Calculated properties

1. RbAlTiO4 (Pna21): r2SCAN shifted to the HSE06 gap n (E ∥ a, λ = 589 nm) 1.71, index of refraction along b at a wavelength of 589 nm 1.70, refractive index along the c axis at 589 nm 1.71